First-principles data

Task: estimate the r²SCAN result for Ag3Sb (P-3m1).
Answer: cell volume V 79.69 Å³ and number of formula units Z 1

Q: What does SCAN give for KBiSe2 (R-3m)?
A: The conventional cell volume (hexagonal axes, 12 atoms) is 363.0 Å³ and the volume per atom is 30.25 Å³.